Simulation summary

| crystal | space group | theory | result |
|---|---|---|---|
| Ir1 Ru2 V1 | P1, no. 1 | r²SCAN | volume 13.6 Å3/atom |
| In4 S8 Sb1 | Cm, no. 8 | r²SCAN | E_f -0.55 eV atom⁻¹ |